At the DFT (r2SCAN) level, Fe3Ni3Rh2 (Pmmm, #47) shows an energy above hull of 77 meV/atom, a cohesive energy of 4.96 eV/atom, a states at Fermi level of 0.65 per eV per atom, an unenhanced Sommerfeld coefficient of 12.24 mJ/(mol K²) and a density of 9.42 g/cm³.

According to r2SCAN+rVV10, harmonic, at constant volume, Cu4Mn13Al11Te32 (P-4, #81) has a harmonic heat capacity at 298 K by r2SCAN of 1416 J/(mol K).

At the DFT (r2SCAN) level, La4MgSi3O13 (P6_3, #173) shows an isochoric heat capacity (50 K) of 63 J/(mol K), an isochoric heat capacity (100 K) of 170 J/(mol K), an isochoric heat capacity (200 K) of 307 J/(mol K), an isochoric heat capacity (298 K) of 380 J/(mol K), an isochoric heat capacity (600 K) of 472 J/(mol K) and an isochoric heat capacity (1000 K) of 504 J/(mol K).

At the DFT (r2SCAN) level, Ti5AlSn2 (I4/mcm, #140) shows an energy above hull of 0.0 meV/atom, a cohesive energy of 4.60 eV/atom, a states at Fermi level of 0.87 per eV per atom, an unenhanced Sommerfeld coefficient of 16.32 mJ/(mol K²), a density of 5.78 g/cm³ and a formation energy with spin-orbit coupling of -0.412 eV/atom.

According to r2SCAN+rVV10, harmonic, at constant volume, CsAg2VSe3S (C2, #5) has a harmonic heat capacity at 298 K by r2SCAN of 188.0 J/(mol K).

At the DFT (r2SCAN) level, Sc2TiGa9 (P4/mmm) shows an energy above hull of 20 meV/atom, a cohesive energy of 3.65 eV/atom, a states at Fermi level of 0.40 per eV per atom, an unenhanced Sommerfeld coefficient of 11.3 mJ/(mol K²) and a density of 6.46 g/cm³.

At the r2SCAN+U+rVV10 level, Cs3Cr2Br9 (P6_3/mmc, #194) shows a vibrational entropy (50 K) of 132 J/(mol K), a vibrational entropy (100 K) of 294 J/(mol K), a vibrational entropy (200 K) of 504 J/(mol K), a vibrational entropy (298 K) of 637 J/(mol K), a vibrational entropy (600 K) of 876 J/(mol K) and a vibrational entropy (1000 K) of 1054 J/(mol K).

According to PBEsol+DMFT, RhPtAl2 (I4/mmm, #139) has an electronic heat capacity coefficient γ of 2.528 mJ/(mol K²).

At the DFT (r2SCAN) level, BaSrPd4Sn2 (P-6m2) shows an energy above hull of 19 meV/atom, a cohesive energy of 4.08 eV/atom, a states at Fermi level of 0.56 per eV per atom, an unenhanced Sommerfeld coefficient of 10.56 mJ/(mol K²), a density of 7.38 g/cm³ and a formation energy with spin-orbit coupling of -0.728 eV/atom.

According to r2SCAN+rVV10, La6Sn2Te3Se (C2/m) has an energy above hull of 19 meV/atom, a cohesive energy of 5.19 eV/atom, a states at Fermi level of 0.37 per eV per atom, an unenhanced Sommerfeld coefficient of 10.4 mJ/(mol K²), a density of 6.31 g/cm³ and a formation energy with spin-orbit coupling of -1.646 eV/atom.

At the r2SCAN, harmonic level, Ca2Pt8Si (Amm2, #38) shows a vibrational entropy at 298 K by r2SCAN of 430 J/(mol K), a highest phonon at Γ without the LO shift by r2SCAN of 485 cm⁻¹, a most imaginary phonon (negative, or 0 if there is none) by r2SCAN of 0 cm⁻¹, a lowest optical phonon at Γ (negative if imaginary) by r2SCAN of 40 cm⁻¹, a mean phonon frequency by r2SCAN of 143 cm⁻¹ and a zero-point energy by r2SCAN of 26.6 meV per atom.

According to DFT (r2SCAN), Sc4RuZn (P4/mmm) has an energy above hull of 44 meV/atom, a cohesive energy of 4.34 eV/atom, a states at Fermi level of 0.32 per eV per atom, an unenhanced Sommerfeld coefficient of 4.56 mJ/(mol K²) and a density of 4.72 g/cm³.

According to PBEsol+DMFT, YFeSi (P4/nmm, #129) has an electronic heat capacity coefficient γ of 7.671 mJ/(mol K²).

At the PBEsol+DMFT level, TiBiS2 (P-6m2, #187) shows an electronic heat capacity coefficient γ of 12.684 mJ/(mol K²).

According to PBEsol+DMFT, SrPdP (I4_1md, #109) has an electronic heat capacity coefficient γ of 2.931 mJ/(mol K²).

At the DFT (r2SCAN) level, Nb6O (C2/m, #12) shows an energy above hull of 12 meV/atom, a cohesive energy of 6.54 eV/atom, a states at Fermi level of 0.62 per eV per atom, an unenhanced Sommerfeld coefficient of 10.15 mJ/(mol K²) and a density of 8.28 g/cm³.

Experimentally, LaRh2 (Fd-3m) has a Sommerfeld coefficient of 6.39 mJ/(mol K²). According to DFT (r2SCAN), C15 LaRh2 (Fd-3m, #227) has an electron phonon coupling lambda of 0.31, a three lowest branches share of lambda of 21 %, a superconducting temperature of 0.00 K, a superconducting temperature anisotropic of 0.00 K, a Sommerfeld coefficient with phonon enhancement of 3.9 mJ/(K² mol of formula units) and a states of both spins at Fermi level of 0.42 per eV per atom.

According to DFT (r2SCAN), La2W2Si2C (C2/m, #12) has an energy above hull of 12 meV/atom, a cohesive energy of 6.32 eV/atom, a states at Fermi level of 0.25 per eV per atom, an unenhanced Sommerfeld coefficient of 4.06 mJ/(mol K²), a density of 8.69 g/cm³ and a formation energy with spin-orbit coupling of -0.496 eV/atom.

According to r2SCAN+rVV10, MgCdTe2 (P3m1, #156) has a vibrational entropy (50 K) of 36.4 J/(mol K), a vibrational entropy (100 K) of 77.6 J/(mol K), a vibrational entropy (200 K) of 135.2 J/(mol K), a vibrational entropy (298 K) of 172.4 J/(mol K), a vibrational entropy (600 K) of 240.4 J/(mol K) and a vibrational entropy (1000 K) of 291.2 J/(mol K).

At the r2SCAN+rVV10 level, BaAu2SnSe4 (I222, #23) shows a vibrational entropy (50 K) of 84.0 J/(mol K), a vibrational entropy (100 K) of 172.8 J/(mol K), a vibrational entropy (200 K) of 292.0 J/(mol K), a vibrational entropy (298 K) of 368.0 J/(mol K), a vibrational entropy (600 K) of 504.8 J/(mol K) and a vibrational entropy (1000 K) of 606.4 J/(mol K).

At the DFT (r2SCAN) level, YbAl2S4 (Cccm, #66) shows a vibrational entropy (50 K) of 22.4 J/(mol K), a vibrational entropy (100 K) of 63.7 J/(mol K), a vibrational entropy (200 K) of 138.6 J/(mol K), a vibrational entropy (298 K) of 194.6 J/(mol K), a vibrational entropy (600 K) of 307.3 J/(mol K) and a vibrational entropy (1000 K) of 394.8 J/(mol K).

According to PBEsol+DMFT, VW3C2N2 (P3m1) has an electronic heat capacity coefficient γ of 5.528 mJ/(mol K²).

In the lab, Be3N2 (α, cubic, Ia-3) shows a standard entropy of 8.16 cal/(mol K) (298 K). At the PET-OMAD-S (machine-learned potential) level, Be3N2 (P63/mmc) shows an entropy at 298.15 K of 41.250 J/(mol K).

According to DFT (r2SCAN), Sc4MgHf2 (R-3m, #166) has an energy above hull of 43 meV/atom, a cohesive energy of 4.33 eV/atom, a states at Fermi level of 0.72 per eV per atom, an unenhanced Sommerfeld coefficient of 11.90 mJ/(mol K²), a density of 5.59 g/cm³ and a formation energy with spin-orbit coupling of 0.028 eV/atom.